First-principles data

crystal & space group & functional & remark & result \\
\hline
hexagonal close-packed Lu & - & PBE & - & volume of the unit cell 58.03 Å³; number of atoms in the cell 2 \\
antifluorite Li$_{2}$S & Fm$\bar{3}$m & LDA & - & cell volume 172.6 Å³; number of atoms in the cell 12 \\
Mo$_{4}$GeSn$_{3}$ & P$\bar{6}$m2 & MACE-MPA-0 (machine-learned potential) & doubtful: it relaxed to a cell whose proportions differ from the given one's by over 8% & volume of the conventional unit cell 143.8 Å³; number of formula units Z 1; volume per atom 17.97 Å³ \\
BaRu2P2 & I4/mmm & RPBE & - & cell volume V (10 atoms) 207.2 Å³ \\
Sn$_{2}$PbSi & R3m & PBEsol & - & cell volume V (hexagonal axes) 385.9 Å³; number of atoms in the cell 12 \\
RbGaSnTe$_{4}$ & P4/nbm & r²SCAN+rVV10 & - & unit cell volume (Z = 2) 547.1 Å³; volume per atom 39.08 Å³ \\
CaRu$_{2}$Al$_{3}$ & P4/mmm & PBEsol & - & unit-cell volume (Z = 1) 97.12 Å³; volume per atom 16.19 Å³ \\
SrMgO$_{2}$ & Pnma & rigid-ion Morse (force field) & - & unit-cell volume 225.0 Å³; number of formula units Z 4 \\
CuGeP2 & I-42d & r2SCAN & - & cell volume V 297.3 Å³; number of formula units Z 4 \\
InSb$_{2}$Se$_{4}$Br & C2/m & PBE & - & conventional cell volume (32 atoms) 948.8 Å³; volume per atom 29.65 Å³ \\
In4B2NSb5 & P3m1 & MACE-MPA-0 (machine-learned potential) & - & unit cell volume (Z = 1) 293.2 Å³ \\
ZrSSe & P3m1 & GFN1-xTB (tight binding) & doubtful: it relaxed to a cell whose proportions differ from the given one's by over 8% & cell volume V (12 atoms) 268.7 Å³ \\
Mg$_{2}$RhCoSb$_{2}$ & Ibam & MACE-MPA-0 (machine-learned potential) & - & volume of the unit cell 455.5 Å³; number of formula units Z 4 \\
EuHf(BO3)2 & R-3 & r2SCAN & - & conventional cell volume (hexagonal axes, Z = 3) 362.7 Å³ \\
MgAuF$_{5}$ & P$\bar{1}$ & PET-MAD-S 1.6 (machine-learned potential) & - & unit-cell volume 95.48 Å³; number of formula units Z 1 \\
Bi$_{2}$Sb$_{2}$Se$_{3}$TeS$_{2}$ & Pm & PBE+D3(BJ) & - & conventional cell volume 272.7 Å³; number of atoms in the cell 10 \\